1. thortveitite-type erbium pyrosilicate: r2SCAN, from the elastic constants longitudinal sound speed of a polycrystal 6.44 km/s, shear sound speed of a polycrystal 3.36 km/s, Debye temperature from the elastic constants 469 K